| Formula | Symmetry | Case | Theory | Remark | Result | measured |
|---|---|---|---|---|---|---|
| AlRuCoTi | F-43m | - | DFT (r2SCAN) | - | mass per unit volume 7.53 g cm⁻³; energy of cohesion 5.57 eV per atom | - |
| beta-NaFeO2-type zinc germanium nitride | - | - | DFT (r2SCAN) | - | mass per unit volume 6.07 g cm⁻³; energy of cohesion 4.07 eV per atom | - |
| RbSc22C17 | P-1 | - | DFT (r2SCAN) | - | mass per unit volume 3.38 g cm⁻³; energy of cohesion 5.99 eV per atom; density of states at the Fermi level 0.363 per eV per atom | - |
| In2AsN | I4/mcm | - | r2SCAN+rVV10 | - | mass per unit volume 6.72 g cm⁻³; formation energy ΔEcp relative to the most competing phases 281 meV per atom; energy of cohesion 3.26 eV per atom; density of states at the Fermi level 0.23 per eV per atom | - |
| Hf6TaIn3C6Bi2 | P-3m1 | - | r2SCAN+rVV10 | - | mass per unit volume 11.16 g cm⁻³; formation energy ΔEcp relative to the most competing phases 42 meV per atom; energy of cohesion 6.74 eV per atom; density of states at the Fermi level 0.26 per eV per atom | - |
| Cd4HgS4Se | R3m | - | DFT (r2SCAN) | - | mass per unit volume 5.439 g cm⁻³; mean NN distance 2.560 angstrom; lattice parameter a 4.198 angstrom; lattice constant c 51.47 angstrom; average Hg-site bond length (4 nearest neighbors) 2.619 angstrom | - |
| TiGd2O5 | Pnma | - | r2SCAN+U | - | mass per unit volume 6.59 g cm⁻³; formation energy ΔEcp relative to the most competing phases -25 meV per atom | - |
| SiLaOx glass (Si:La = 66:34) | - | - | r2SCAN+rVV10 | a learned potential made the glass | mass density ρm 3.899 g cm⁻³; elastic modulus 75.843 GPa; mean number of nearest neighbours around a cation 5.028; average bond length 2.046 angstrom; E_form -3.279 eV per atom | - |
| WSnCu6S8 | F-43m | - | DFT (r2SCAN) | - | mass per unit volume 4.95 g cm⁻³; formation energy ΔEcp relative to the most competing phases -20 meV per atom; energy of cohesion 4.13 eV per atom | density = 4.934 g/cm³ (kiddcreekite, cubic, calculated from X-ray cell) |
| BeZr3B5 | P-62m | - | DFT (r2SCAN) | - | mass per unit volume 5.80 g cm⁻³; formation energy ΔEcp relative to the most competing phases 20 meV per atom; energy of cohesion 6.68 eV per atom; density of states at the Fermi level 0.20 per eV per atom | - |
| InSiGaOx glass (In:Si:Ga = 85:8:7) | - | - | r2SCAN+rVV10 | a learned potential made the glass | mass density ρm 6.489 g cm⁻³; elastic modulus 106.781 GPa; mean number of nearest neighbours around a cation 5.447; average bond length 2.116 angstrom; E_form -1.908 eV per atom | - |
| SiLaMgOx glass (Si:La:Mg = 57:37:6) | - | - | r2SCAN+rVV10 | a learned potential made the glass | mass density ρm 4.175 g cm⁻³; elastic modulus 82.3 GPa; mean number of nearest neighbours around a cation 5.27; average bond length 2.105 angstrom; E_form -3.32 eV per atom | - |
| WTiN3 | Cmcm | - | DFT (r2SCAN) | - | mass per unit volume 8.21 g cm⁻³; energy of cohesion 6.32 eV per atom; density of states at the Fermi level 0.09 per eV per atom | - |
| PtVS2Se2 | Pm | - | rev-vdW-DF2 | - | mass per unit volume 6.681 g cm⁻³; mean NN distance 2.400 angstrom; lattice parameter a 5.695 angstrom; unit-cell edge length b 3.514 angstrom; lattice constant c 5.813 angstrom; conventional unit cell angle β 90.06 degrees | - |
| monoclinic nickel diphosphide | C2/c | - | r2SCAN+rVV10 | - | mass per unit volume 4.60 g cm⁻³; formation energy ΔEcp relative to the most competing phases 32 meV per atom; energy of cohesion 4.42 eV per atom | density = 4.576 g/cm³ (x-ray) |
| InGa3P4 | P-4m2 | - | DFT (r2SCAN) | - | mass per unit volume 4.318 g cm⁻³; mean NN distance 2.391 angstrom; lattice parameter a 3.926 angstrom; lattice constant c 11.17 angstrom; average Ga-site bond length (4 nearest neighbors) 2.375 angstrom | - |
| Al8Cr4Er | I4/mmm | - | DFT (PBEsol) | - | mass per unit volume 4.98 g cm⁻³; formation energy ΔEcp relative to the most competing phases 16 meV per atom; density of states at the Fermi level 0.65 per eV per atom | - |
| Al2Cu2O5 | P-1 | - | DFT (r2SCAN) | - | mass per unit volume 4.91 g cm⁻³; formation energy ΔEcp relative to the most competing phases 61 meV per atom; energy of cohesion 5.36 eV per atom | - |
| Ta2Te | P21/m | - | DFT (r2SCAN) | - | mass per unit volume 13.19 g cm⁻³; formation energy ΔEcp relative to the most competing phases 276 meV per atom; energy of cohesion 6.06 eV per atom; density of states at the Fermi level 0.62 per eV per atom | - |
| ZnZrN | P4/nmm | - | DFT (r2SCAN) | - | mass per unit volume 7.23 g cm⁻³; formation energy ΔEcp relative to the most competing phases 232 meV per atom; energy of cohesion 5.05 eV per atom; density of states at the Fermi level 0.32 per eV per atom | - |
| Ca5Se4S | Immm | - | DFT (r2SCAN) | - | mass per unit volume 3.57 g cm⁻³; formation energy ΔEcp relative to the most competing phases 6 meV per atom; energy of cohesion 4.69 eV per atom | - |
| Zr4Ba5O12 | I4/mmm | - | DFT (PBEsol) | - | mass per unit volume 6.21 g cm⁻³; formation energy ΔEcp relative to the most competing phases 47 meV per atom; density of states at the Fermi level 0.10 per eV per atom | - |
| non-crystalline Ca–Zr–Mg–B (68 at.% Ca, 20 at.% Zr, 5 at.% Mg and 7 at.% B) | - | - | DFT (r2SCAN) | a learned potential made the glass; the alloy has partly unmixed | dens. 2.21 g cm⁻³ | - |
| GaHg2Cl5 | Cmme | - | r2SCAN+rVV10 | - | mass per unit volume 4.08 g cm⁻³; energy of cohesion 2.36 eV per atom | - |
| AuSbO2 | Ama2 | - | r2SCAN+rVV10 | - | mass per unit volume 8.07 g cm⁻³; formation energy ΔEcp relative to the most competing phases 421 meV per atom; energy of cohesion 3.83 eV per atom | - |
| VSeS | Pm | alternating spin-up and spin-down (001) planes | rev-vdW-DF2 | - | mass per unit volume 4.943 g cm⁻³; mean NN distance 2.380 angstrom | - |
| W3Ti3C2N4 | P63/mmc | - | DFT (r2SCAN) | - | mass per unit volume 10.86 g cm⁻³; energy of cohesion 7.11 eV per atom; density of states at the Fermi level 0.40 per eV per atom | - |
| HfNd2N3 | P-3m1 | - | DFT (r2SCAN) | - | mass per unit volume 9.47 g cm⁻³; formation energy ΔEcp relative to the most competing phases 28 meV per atom; density of states at the Fermi level 0.18 per eV per atom | - |
| La8RuIr2Pt | P2/m | - | DFT (r2SCAN) | - | mass per unit volume 7.36 g cm⁻³ | - |
| α-manganese(II) sulfide | Fm-3m | - | DFT (r2SCAN) | - | mass per unit volume 4.19 g cm⁻³; formation energy ΔEcp relative to the most competing phases 45 meV per atom; energy of cohesion 4.17 eV per atom | density = 4.05 g/cm³ (alabandite, given as specific gravity, natural mineral), cohesive energy = 773.7 kJ/mol (298.15 K, atomisation enthalpy at 298 K) |
| Mn5O8 | C2/m | - | DFT (r2SCAN) | - | mass per unit volume 4.99 g cm⁻³; formation energy ΔEcp relative to the most competing phases -13 meV per atom | density = 4.85 g/cm³ (monoclinic, 293 K) |
| TlGd3C | Pm-3m | - | DFT (r2SCAN) | - | mass per unit volume 9.29 g cm⁻³; formation energy ΔEcp relative to the most competing phases -91 meV per atom; energy of cohesion 4.86 eV per atom; density of states at the Fermi level 0.06 per eV per atom | - |